Q: What does PBE+U give for Ba2Co2O5 (barium cobalt oxide) (Ima2, no. 46)?
A: The net moment per formula unit is 0.8 μB.

Q: What does PBE give for Cs2MnNiI6 (cesium manganese nickel iodide) (P-3m1, no. 164) (remark: another spin order may be lower)?
A: The magnetic moment is 3.0 μB per formula unit.

Q: What does MS2 give for Fe3AlB (Pm-3m) (remark: another spin order may be lower)?
A: The total spin moment is 2.29 μB/formula unit.

Q: What does r²SCAN give for Ca3Pt intermetallic (Cmcm, no. 63)?
A: The total magnetic moment per formula unit is 0.00 μB.

Task: estimate the r2SCAN+U result for rubidium ferrate(VI) (Rb2FeO4) (Pnma, no. 62) (remark: the magnetic order is undecided).
Answer: total spin moment 0.00 μB/formula unit

Q: What does r²SCAN give for YMn2H4 (yttrium manganese hydride) (I41/a, no. 88)?
A: The magnetic moment is 0.00 μB/formula unit.

Q: What does PBE+D3 give for KEuGeS4 (P21, no. 4)?
A: The net moment per formula unit is 6.05 μB.

Q: What does r2SCAN+rVV10 give for Ba2NI (R-3m)?
A: The total magnetic moment is 0.00 μB per formula unit.

Task: estimate the vdW-DF2 result for CoCu2Al2 (I4mm).
Answer: total magnetic moment per formula unit 0.32 μB

Task: estimate the r²SCAN result for Pt2Au2Cd intermetallic (R-3m, no. 166).
Answer: magnetic moment 0.00 μB per formula unit

Q: What does r²SCAN give for Ti2Fe4SnSi (titanium iron tin silicide) (P4/mmm, no. 123)?
A: The magnetic moment is 0.00 μB/formula unit.

Q: What does r²SCAN give for NaCu2S2 (sodium copper sulfide) (P-3m1, no. 164)?
A: The magnetic moment is 0.00 μB/formula unit.

Task: estimate the r2SCAN+rVV10 result for Rb2Pu2SnSe6 (rubidium plutonium tin selenide) (C2/m, no. 12).
Answer: magnetic moment 10.00 μB per formula unit

Q: What does r2SCAN+U+rVV10 give for Ni4MnRe2As4TeO26 (P3, no. 143) (remark: the magnetic order is undecided)?
A: The magnetic moment is 3.00 μB/formula unit.

Q: What does HISS give for Ca2MgCo2 (C2/m) (remark: another spin order may be lower)?
A: The magnetic moment is 3.49 μB per formula unit.

Task: estimate the r²SCAN result for Ni2ZnGa (P4/mmm).
Answer: net magnetic moment 0.00 μB/formula unit